MnGe2O8As (P1) was studied in hybrid DFT (HSE06), where its volume equals 15.7 Å³ per atom.